Within DFT-r2SCAN, orthorhombic YPS in Pnma is found to have a net magnetic moment of 0.00 μB per formula unit.